Computed values

C5H6N2OSe (P21/c) by r2SCAN+rVV10 -> cell volume 598.8 Å³, number of formula units Z 4
CdAg2Ca5 (I4/mcm, no. 140) by r2SCAN meta-GGA -> cell volume (32 atoms) 973.4 Å³
TaSnLuBa3O9 (P3m1, no. 156) by HSE06 hybrid DFT -> cell volume (Z = 1) 217.7 Å³
Co2BaS3 (Cmcm, no. 63) by r2SCAN meta-GGA -> cell volume (24 atoms) 530.6 Å³, volume per atom 22.11 Å³
GeO2 (Pbca) by r2SCAN+rVV10 -> cell volume (24 atoms) 230.4 Å³
MoSSe (P3m1, no. 156) by PET-OMAD-S+D3(BJ) (machine-learned potential) -> cell volume 208.9 Å³, number of atoms in the cell 12, volume per atom 17.41 Å³
Cd2K2OSe2 (C2/m, no. 12) by r2SCAN meta-GGA -> cell volume 355.5 Å³, number of atoms in the cell 14
Mg2LuSbO6 (R3) by DFT (PBEsol) -> cell volume (hexagonal axes, Z = 3) 345.2 Å³
B2NP (Pmm2, no. 25) by PBE+D3(BJ) -> cell volume 95.79 Å³, number of atoms in the cell 8, volume per atom 11.97 Å³
Sc3Bi2Se (Fddd) by r2SCAN meta-GGA -> cell volume 2380 Å³, number of formula units Z 16, volume per atom 24.79 Å³
tetragonal Mn3Ge by DFT-LDA (remark: not the ground state; doubtful) -> cell volume 88.44 Å³, number of formula units Z 2
Ag2CdSiSe4 (I-42m) by WC -> cell volume (16 atoms) 400.4 Å³
CdSrCs2Sb2 (P-4m2, no. 115) by r2SCAN meta-GGA -> cell volume 251.5 Å³, number of atoms in the cell 6, volume per atom 41.91 Å³
Sn2Pd3Ba (P6/mmm, no. 191) by r2SCAN meta-GGA -> cell volume 135.8 Å³, number of formula units Z 1
Na2BrI (R-3m, no. 166) by r2SCAN meta-GGA -> cell volume (hexagonal axes, 12 atoms) 360.3 Å³, volume per atom 30.02 Å³
LiMgGaTeO6 (R3) by HSE06 hybrid DFT -> cell volume (hexagonal axes) 299.1 Å³, number of formula units Z 3